Calculated properties

YPtAl4 (space group Cmcm) was studied in r2SCAN, where its unscreened intraband plasma energy equals 4.49 eV, its smallest principal value of unscreened ħω_p equals 2.83 eV, its lowest volume plasmon energy Ep equals 15.95 eV, its localised surface plasmon Q factor (−ε1/ε2) for 633 nm light equals 0.13, its solar absorptance of an opaque sample equals 39 % and its visible light transmittance of a 10 nm film equals 20 %. MgNi2-type NbZn2 was studied in r2SCAN, where its unscreened intraband plasma energy equals 2.50 eV, its lowest volume plasmon energy Ep equals 15.90 eV, its localised surface plasmon Q factor (−ε1/ε2) for 633 nm light equals 0.04, its solar absorptance of an opaque sample equals 41 %, its visible light transmittance of a 10 nm film equals 23 % and its bandwidth of hyperbolic dispersion equals 0.00 eV.